We ran r2SCAN on a complex of a P vacancy and substitutional Si on the In site in zinc-blende indium(III) phosphide (remark: at or just beyond a band edge in HSE06) and found that its (0/-) level relative to the valence band maximum is 1.09 eV.